DFT results

compound & symmetry & case & functional & remark & result & lab value \\
\hline
Ni2 Ra1 S4 & P2_1/m, #11 & - & r²SCAN & - & volume per atom 21 Å³/atom & - \\
As1 Hf1 Pd5 & P4/mmm, #123 & - & r²SCAN & - & per-atom electron population of the occupied As(4p) states 3.6; arsenic 4p band centre (filled states only, Fermi level at zero) -4.94 eV & - \\
C7H8N4S & P2_1, #4 & P = 1 GPa & HSE06+D3 & - & maximum distance from H to its first-shell neighbors 1.091 Å; volume change -6.266 % & - \\
Cr1 O10 V3 & P-4m2, #115 & - & HSE06 & - & calculated direct band gap 1.36 eV & - \\
Ca3Ir3Ge8 & C2/m & - & r²SCAN & - & g(E_F) 0.28 per eV per atom & - \\
Er1 O3 V1 & Pnma, #62 & - & r2SCAN+U shifted to the HSE06 gap & 4f levels left out & optical absorption edge at 10 μm⁻¹ (direct transitions only) 3.26 eV; direct absorption coefficient at 589 nm 0.00 per μm & - \\
Ag1 As1 Bi1 O5 & C2/c, #15 & - & HSE06 & - & calculated electronic band gap 0.0 eV & - \\
Mo5 Pd1 & Cmmm, #65 & fixed Nb5Pd cell & r²SCAN & - & density of states within about 0.2 eV of the Fermi energy 0.988 states/eV per atom & - \\
NaZnGaF6 & P-31c & - & r²SCAN & - & electron effective mass for density of states calculations 0.57 m₀; conduction band effective density of states N_c at 300 K 1.1e+19 per cm³; energy of the next conduction band above the lowest one 1.07 eV; effective mass of holes 25 m₀; valence band DOS mass 36 m₀; N_v at 300 K 5.3e+21 per cm³ & - \\
Al1 Mn1 Pd4 & Cmmm, #65 & - & r²SCAN & - & incompressibility 161 GPa & - \\
KAcTe2O8 & C2/m & - & r²SCAN & - & E_hull 0.0 meV atom⁻¹; atomization energy per atom 4.48 eV per atom; D_calc 5.83 g/cc; formation enthalpy with spin-orbit coupling -1.826 eV per atom & - \\
elpasolite Cs2KEuF6 & - & - & r2SCAN+rVV10 & - & E_form -3.4 eV per atom & - \\
C3 Te1 Y6 & P2_1/m, #11 & - & r²SCAN & - & stiffness coefficient c44 39.5 GPa; stiffness coefficient c55 38.4 GPa; stiffness coefficient c66 37.8 GPa; stiffness coefficient c15 0.3 GPa; stiffness coefficient c25 0.2 GPa; stiffness coefficient c35 -2.6 GPa & - \\
Ag5 Al1 Mg6 & Immm, #71 & - & r²SCAN & - & absorption cross section per unit volume of a small sphere in water from 400 to 700 nm 9.3 μm²/μm³; absorption cross section per unit volume of a small sphere in water from 700 to 1350 nm 3.2 μm²/μm³ & - \\
ZrSe2 (zirconium diselenide) & P2_1/m, #11 & - & r²SCAN & - & stiffness coefficient c44 27.4 GPa; stiffness coefficient c55 30.6 GPa; stiffness coefficient c66 41.7 GPa; stiffness coefficient c15 -11.4 GPa; stiffness coefficient c25 2.0 GPa; stiffness coefficient c35 -12.2 GPa & - \\
Bi2 Fe1 Gd6 & P-62m, #189 & - & r2SCAN+rVV10 & - & magnitude of the Gd spin magnetic moment with spin-orbit coupling 7.44 μB; magnitude of the Fe spin magnetic moment with spin-orbit coupling 2.77 μB; total spin moment (SOC included) 45.97 μB per formula unit & - \\
In1 Mo3 Se3(12-30) surface & P6_3/m, #176 & - & r²SCAN & perhaps lowered by a distortion & surface energy σ 0.1 J m⁻² & - \\
Au1 Ca1 S3 Y1 & Cmcm, #63 & - & r²SCAN & - & calculated direct gap E_g,dir with spin-orbit coupling included 1.86 eV & - \\
Cs1 O3 Pb1 Y1 & P2_1/m, #11 & - & r2SCAN+rVV10 shifted to the HSE06 gap & - & optical absorption edge at 1 μm⁻¹ (direct transitions only) 4.07 eV; calculated excess of the optical onset over the energy gap 0.34 eV; optical absorption edge at 10 μm⁻¹ (direct transitions only) 4.48 eV; direct absorption coefficient at 589 nm 0.00 per μm; ideal solar conversion efficiency of a 0.5 micron thick PV cell without phonon-assisted absorption 0.0 % & - \\
Au (gold) & R-3m, #166 & - & r²SCAN & - & modulus of elasticity in shear 22.3 GPa; Young modulus 63.8 GPa; Poisson ratio (ν) 0.43; D_calc 18.6 g/cc; modulus of hydrostatic compression 153 GPa; elastic anisotropy (universal index) 0.41 & Au (Fm-3m): Poisson's ratio 0.44 (293 K), density 19.3 g/cm³ (pure), bulk modulus 173.2 GPa (300 K); Au (fcc, Fm-3m): shear modulus 28 GPa (polycrystal), Young's modulus 79 GPa (293 K, annealed) \\
Sc4As3Te & Cmmm & - & r2SCAN+rVV10 & - & net spin moment 0.0 μB/atom & - \\
Nb1 Pd1 Si1 & Pnma, #62 & - & optB88-vdW & - & density of states within about 0.4 eV of the Fermi energy 0.570 states/eV per atom & - \\
ordered Zr0.5Ti0.5Si & Pmc2_1, #26 & - & r²SCAN & - & volume per atom 16 Å³/atom & - \\
MgGeP2 & P-4m2 & - & r2SCAN shifted to the HSE06 gap & - & long-wavelength limit of the optical refractive index n_∞ 2.91; ε_∞ 8.47; refractive index at a wavelength of 589 nm 3.07; long-wavelength refractive-index anisotropy 0.024; birefringence value (Δn) at λ = 589 nm 0.273; optical absorption edge at 1 μm⁻¹ (direct transitions only) 1.17 eV & - \\
Al2 Pt9 Zn1 & P4/mmm, #123 & - & r²SCAN & - & real part of the dielectric constant at a wavelength of 633 nm 10; imaginary dielectric function ε_2(633 nm) 31 & - \\
Ca1 Nb1 O6 Ta1 & P-31c, #163 & - & r²SCAN & - & incompressibility 114 GPa & - \\
Pd3Ag4Bi & I4/mmm & - & r²SCAN & - & reflectivity (450 nm) 57 %; reflectivity (550 nm) 61 %; reflectivity (633 nm) 65 %; reflectivity (650 nm) 66 % & - \\
HfNbB4 & P6/mmm & - & r²SCAN & - & average Bader volume of Hf 11.3 Å³; average Bader volume of Nb 11.6 Å³; average Bader volume of B 8.6 Å³ & - \\
Bi1 Hf3 Mg8 N2 & P-3m1, #164 & - & PBEsol & - & D_calc 5.80 g/cc; density of states at the Fermi energy 0.50 per eV per atom & - \\
B1 Sc3 Sn1 & Pm-3m, #221 & - & r²SCAN & - & temperature coefficient of resistivity at 300 K 0.42 % per K; ρ(77 K) 6.2 μΩ-cm; ρ_wire (8 nm, 300 K, best of three axes) 130 μΩ-cm; current-weighted average electron MFP ⟨ℓ⟩ at 300 K 11 nm; Drude lifetime τ_D at T = 300 K 37 fs; carrier thermal conductivity at 300 K according to the Wiedemann–Franz law 13 W/m·K & - \\
Al2 Ga1 Zn2 & I4/mmm, #139 & - & PET-MAD-S 1.6 (machine-learned potential) & - & Hill-averaged shear modulus G_H 9.15 GPa; VRH-averaged elastic modulus E 26.23 GPa; C11 80.89 GPa; C12 75.20 GPa; C13 35.90 GPa; C33 136.0 GPa & - \\
As1 Ho1 Pd1 & Pnma, #62 & - & r²SCAN & - & EFG tensor eigenvalue V_zz for As 11.5 ×10²¹ V/m²; EFG asymmetry parameter η at the As site 0.31; As quadrupolar coupling magnitude 86.1 MHz; frequency of the uppermost As NQR line 43.8 MHz & - \\